Calculated properties

cubic elemental antimony [Pm$\bar{3}$m] | DFT (PBEsol) | unit cell volume (1 atom) 28.73 Å³ | volume per atom 28.73 Å³
cubic CdAg$_2$Li [Fm$\bar{3}$m] | DFT (r2SCAN) | unit cell volume (16 atoms) 280.0 Å³ | volume per atom 17.50 Å³
C16H18ClNO2S [P-1] | r2SCAN+rVV10 | unit cell volume 747.2 Å³ | number of atoms in the cell 78
hexagonal AlZn$_2$La$_3$Mg$_3$ [P$\bar{6}$2m] | AM05 | unit cell volume 222.9 Å³ | number of formula units Z 1 | volume per atom 24.77 Å³